{"formula": "Pd6Pt5Cu", "sg": "Cmmm, No. 65", "xc": "r²SCAN", "lightness (L*)": 89, "redness (a*)": 1, "b*": 4, "CIELAB chroma C*": 4}
{"formula": "CuSnSb2", "sg": "I-42d, No. 122", "xc": "r2SCAN+rVV10", "lightness (L*)": 65, "redness (a*)": -1, "b*": -6, "CIELAB chroma C*": 6}
{"formula": "Sc4Rh2AuIn", "sg": "R-3m", "xc": "r²SCAN", "lightness (L*)": 64, "redness (a*)": 3, "b*": -5, "CIELAB chroma C*": 6}
{"formula": "LaPdSn3", "sg": "Pmn21, No. 31", "xc": "r²SCAN", "lightness (L*)": 82, "redness (a*)": 1, "b*": 1, "CIELAB chroma C*": 1}